First-principles data

- Co(101̄1) [P6₃/mmc] on top of YAlO₃(110) [Pnma]: r²SCAN+rVV10 shortest distance across the interface 1.91 angstrom, interface dipole 1.07 eV
- tetragonal GaAl₄N₅ (I4/m), +0.5% uniaxial strain along [001]: PBEsol lowest Γ-point phonon frequency excluding acoustic modes (imaginary reported as negative) 238.7 cm⁻¹, orientation-averaged phonon thermal conductivity at 300 K 27.14 W/m·K, phonon thermal conductivity perpendicular to the c-axis at 300 K 27.66 W/m·K, lattice thermal conductivity in the c direction at 300 K 26.11 W/m·K, κ_l,avg (300 K, no isotope scattering) 27.30 W/m·K
- P21212 Pd7Se4(100) on P-421m BaSe3(001): r²SCAN+rVV10 shortest distance across the interface 2.42 angstrom
- NASICON-type TlTi₂(PO₄)₃: HSE06 computed minimum direct band gap 4.14 eV, computed fundamental gap including spin–orbit effects 4.11 eV, crystallographic density D_x 4.10 g/cm^3, energy above the convex hull of competing phases -20 meV atom⁻¹
- Ta5V5Ge6 (Amm2): r2SCAN smallest vanadium–vanadium separation d_min 2.47 angstrom, shortest V–Ge distance 2.51 angstrom, shortest Ta–Ge distance 2.60 angstrom
- cubic manganese hexafluorozirconate: r²SCAN+SOC magnetic anisotropy constant K -0.057 MJ/m³, anisotropy energy E_ani -0.050 meV per magnetic atom
- CdAlGe3Si3AsSe (R3m): r2SCAN ΔE_f -0.22 eV per atom
- orthorhombic C₂H₆KN₄O₄P (Fdd2), hole transport: HSE06+SOC (remark: The holes are so heavy that they may hop rather than move in bands, which the calculation assumes) thermopower S with 1e+18 carriers/cm³ at 600 K 809 μV/K, thermopower S with 1e+19 carriers/cm³ at 600 K 611 μV/K, thermopower S with 1e+20 carriers/cm³ at 600 K 412 μV/K, thermopower S with 1e+21 carriers/cm³ at 600 K 209 μV/K